Computed values

Mn$_{8}$Ga$_{4}$CN$_{3}$ in P$\bar{3}$m1
functional: r²SCAN
calculated band gap: 0.00 eV